Calculated properties

Compound, Symmetry, System, Functional, Remark, Result, observed
monoclinic Ca₄LaO(BO₃)₃ (lanthanum calcium oxyborate), "Cm, No. 8", -, r2SCAN, -, optical dielectric constant 3.05; lattice contribution to the static dielectric constant 8.34; optical index n 1.75; optical birefringence 0.033; reflectance R (hν < Eg) 0.074; optical polarizability 22.5 Å³ per formula unit, -
monoclinic ordered In₀.₅Ga₀.₅P₀.₂₅Sb₀.₇₅, "Cm, No. 8", under 4.5 GPa, r2SCAN+D3(BJ), -, V/N 27.1 Å^3/atom, -
triclinic KEu(SO₄)₂, "P1̄, No. 2", -, r2SCAN, -, VB effective density of states at room temperature 9.7e+20 per cm³; VB1–VB2 splitting in the spin channel of the VBM 0.01 eV; ΔE to VB top of opposite spin 0.05 eV, -
bytízite (Cu₃SbSe₃), -, "Hᵢ, at the chemical potential limit most favorable to the defect", r2SCAN with HSE06 band edges, -, formation energy (EF = Eg/2) 1.54 eV, -
D022 titanium trialuminide, -, -, HSE12s, -, softest optical mode frequency at q = 0 (negative if unstable) 211.5 cm^-1, -
rhombohedral Ti₆CSb, "R3̄, No. 148", -, HSE06, -, electronic DOS in a window of about ±0.2 eV centered on the Fermi energy 0.360 states/eV per atom; Voigt–Reuss–Hill shear modulus 86.88 GPa; aggregate Young's modulus Y (VRH) 216.4 GPa; elastic stiffness c11 258.2 GPa; elastic stiffness c12 69.17 GPa; elastic stiffness c13 90.92 GPa, -
"In₀.₁₂₅Al₀.₆₈₇₅Ga₀.₁₈₇₅N/GaN heterojunction, (101̄0) orientation, at the in-plane lattice constant of ZnO", -, -, HSE06 + spin-orbit coupling, -, band offset CBM(GaN) − CBM(In₀.₁₂₅Al₀.₆₈₇₅Ga₀.₁₈₇₅N) -0.292 eV; computed energy gap of GaN 3.047 eV, -
monoclinic Al₂Se₃ (aluminum selenide), "Cc, No. 9", "Al_Se, 4a site, fractional coordinates 0.15, 0.25, 0.89, growth limit where the defect forms most readily", r2SCAN+rVV10 with HSE06 band edges, further charges may be stable, ΔEf(q = -3) with the Fermi energy at the VBM 10.65 eV, -
monoclinic K₂MgZr₂Se₆, "C2/m, No. 12", at T = 300 K, r2SCAN+rVV10, -, median mean free path of heat carriers 14 nm; median group velocity of heat-carrying phonons 2.1 km/s; median heat-carrier lifetime 6.5 ps, -
RhAu2In2Bi2, C2/m, -, r2SCAN, -, imaginary part of the interband dielectric function at 3 eV 13; imaginary part of the interband dielectric function at 5 eV 4.7, -
rhombohedral Pb₃GeS₄, "R3̄m, No. 166", -, PBEsol, -, elastic stiffness c44 55.42 GPa; Voigt-Reuss-Hill Poisson ratio ν_VRH 0.257; aggregate compressional wave velocity VP 3.926 km/s; aggregate shear-wave velocity VS 2.247 km/s; θD from elastic constants 257.9 K, -
Sr3Al2P4, C2/c, "Pr on Sr's site, site 4e at 0 0.1 0.25, in the growth that favours it most", r2SCAN with HSE06 band edges, further charges may be stable, ΔEf(q = +1) with the Fermi energy at the VBM -0.73 eV; ΔEf(q = 0) with the Fermi energy at the VBM 0.93 eV; ΔEf(q = -1) with the Fermi energy at the VBM 3.13 eV; ΔEf(q = -2) with the Fermi energy at the VBM 5.60 eV, -
monoclinic GeO₂ (germanium dioxide), "C2/c, No. 15", -, r2SCAN, -, ΔE_hull 89 meV atom⁻¹; crystal binding energy relative to isolated atoms 4.92 eV atom⁻¹; ρ 4.41 g/cc, "GeO2 (phase not stated): cohesive energy = 5.01 eV per atom (heats of formation), density = 4.228 g/cm³ (given as specific gravity)"
Ag2B2SeS3, C2, "neutral B vacancy, B-rich", r2SCAN, -, unrelaxed E_form 3.14 eV, -
Ca4CePu3N8, R-3m, -, r2SCAN, -, ΔE_hull 0.0 meV atom⁻¹; crystal binding energy relative to isolated atoms 5.24 eV atom⁻¹; ρ 7.79 g/cc; E_form (SOC) -1.500 eV atom⁻¹, -
BaLiBi, P63/mmc, +1.8% shear strain between [0001] and [1-100], PBEsol, -, hole conductivity effective mass (directional harmonic mean) 0.107 m₀; strain energy 0.851 meV atom⁻¹; stress in shear 0.466 GPa, -